Simulation summary

Crystal  Space group  Functional  Remark  Result
MnTl5F9  Pmc2_1, No. 26  PBE+U  -  cell volume V 605.7 Å³; number of formula units Z 2
HgTa8  I4/mmm, No. 139  GGA-PBEsol  -  unit cell volume 321.4 Å³; number of formula units Z 2
CdSbScS4  I-4, No. 82  GGA-PBEsol  -  unit cell volume (Z = 2) 371.4 Å³; volume per atom 26.53 Å³
Zn3CdS2Te2  R3m, No. 160  vdW-DF-cx  -  cell volume V (hexagonal axes) 593.9 Å³; number of atoms in the cell 24
cubic VCaO3  -  GGA-PBEsol  doubtful  unit cell volume (Z = 1) 52.94 Å³; volume per atom 10.59 Å³
NiPtBa2S6  Fm-3m, No. 225  TM  -  unit cell volume 836.3 Å³; number of atoms in the cell 40
lithium gallium sulfide  I-42d, No. 122  PET-OMat-S+D3(BJ) (machine-learned potential)  -  unit-cell volume 311.7 Å³; number of atoms in the cell 16
ScAgF4  P4/mmm, No. 123  HSE  -  unit cell volume (Z = 1) 77.62 Å³; volume per atom 12.94 Å³
RuNdSiH  P4/nmm, No. 129  r²SCAN  -  unit cell volume 129.8 Å³; number of atoms in the cell 8; volume per atom 16.22 Å³
PbMgO2  P4mm, No. 99  rev-vdW-DF2  -  cell volume V 70.03 Å³; number of atoms in the cell 4
BiSbSe3  C2/m, No. 12  PET-OMat-S+D3(BJ) (machine-learned potential)  -  unit cell volume (20 atoms) 548.1 Å³; volume per atom 27.40 Å³
RbBiF4  R-3m  LDA  -  conventional cell volume (hexagonal axes) 310.2 Å³; number of formula units Z 3
ZnHgCd2Te4  R3m, No. 160  GGA-PBEsol  -  conventional cell volume (hexagonal axes) 783.3 Å³; number of atoms in the cell 24
C18H14HgN4S2  P-1, No. 2  r²SCAN+rVV10  -  unit cell volume 816.7 Å³; number of atoms in the cell 78
anatase (titania)  -  MACE-MPA-0 (machine-learned potential)  -  volume of the conventional unit cell (12 atoms) 141.7 Å³
SnCoK2O4  I-4, No. 82  r²SCAN+U  -  unit-cell volume (16 atoms) 263.0 Å³; volume per atom 16.44 Å³